{"compound": "CsTlB2Cl8", "space_group": "R-3", "method": "r²SCAN+rVV10", "number of electrons in occupied 5p states per Cs atom": 6.0, "occupied Cs 5p band center relative to the valence band maximum [eV]": -5.88, "number of electrons in occupied 6s states per Tl atom": 2.0, "occupied Tl 6s band center relative to the valence band maximum [eV]": -2.68, "number of electrons in occupied 6p states per Tl atom": 0.7, "number of electrons in occupied 2p states per B atom": 2.1}